Crystal	Space group	System	Functional	Result	measured
In₂Li₂GeSe₆	Cc	-	r2SCAN+rVV10 and r2SCAN	electron Frohlich coupling 0.958; electron polaron binding 25 meV; electron polaron mass 0.40 m_e; hole Frohlich coupling 1.74; hole polaron binding 47 meV; hole polaron mass 1.5 m_e	-
In2O3	Cmc21	-1.5% biaxial strain in the (001) plane	HSEsol	computed band gap 2.69 eV	unstrained In2O3 (Ia-3): band gap = 2.7 eV
CoRhMnGe	F4̄3m	-	DFT-r2SCAN	lowest optical phonon at the zone centre (negative if imaginary) 200.9 cm⁻¹	-
Cs2RbTiF6	P-1	-	r2SCAN+U	quadrupole coupling size (Rb) 2.63 MHz; highest NQR line (Rb) 1.42 MHz; field gradient Vzz (Ti) 7.69 ×10²¹ V/m²; field gradient's asymmetry (Ti) 0.07; quadrupole coupling size (Ti) 45.9 MHz; highest NQR line (Ti) 9.84 MHz	-
Fe₆V₇	R3̄m	-	DFT-r2SCAN	magnetisation 0.64 T; spin polarisation at Fermi level 6 %	-
NbS	Pnma	-	DFT-r2SCAN	absorption of a small sphere in water (400 to 700 nm) 13 μm²/μm³; absorption of a small sphere in water (700 to 1350 nm) 5.7 μm²/μm³	-
GeSe2	R-3m	-	r2SCAN+rVV10	bulk modulus 37 GPa	-
Ag5Zn2Sn	I4/mmm	-	DFT-r2SCAN	resistivity times mean free path along worst axis 12.6 ×10⁻¹⁶ Ω m²	-
RhRe	Pmma	-	DFT-r2SCAN	mean energy of a set of vacancies 2.78 eV	-
ZnPd₃Y₂Ge₄	P4̄m2	-	DFT-r2SCAN	shear modulus 31.8 GPa; Young's modulus 87.3 GPa; Poisson ratio 0.37; density 7.77 g/cm³; hydrostatic bulk modulus 113 GPa; universal anisotropy index 1.1	-
SnPbTe₂	R3m	uniaxial ε_[11̄00] = +2.4%, ε_⊥ = 0	DFT (LDA)	lowest optical phonon at the zone centre (negative if imaginary) 46.25 cm⁻¹	-
Ni₄YMg	F4̄3m	ε_[110] = +2%, uniaxial	DFT-HSE06	computed band gap 0.00 eV	-
SnNi₄Zr	F4̄3m	(111) slab, 3 Ni termination above Zr	DFT-r2SCAN	work function 4.78 eV	-
LaCu3Ru4O12	Im-3	-	derived from VASP (r2SCAN) and from the RPA on formation and cohesion (on r2SCAN's orbitals)	excess of the RPA's formation energy over the functional's 0.12 eV per atom	-
SiAsSe₃	R3̄	-	r2SCAN+rVV10	shear modulus 10.5 GPa; Young's modulus 26.5 GPa; Poisson ratio 0.26; density 4.37 g/cm³; hydrostatic bulk modulus 12.0 GPa; universal anisotropy index 9.2	-
C₁₈H₂₀CdN₆O₈	P1̄	-	r2SCAN+rVV10	electron mass (at 14° from the normal to the bc plane) 4.3 m_e; electron mass (at 14° from b) 13 m_e	-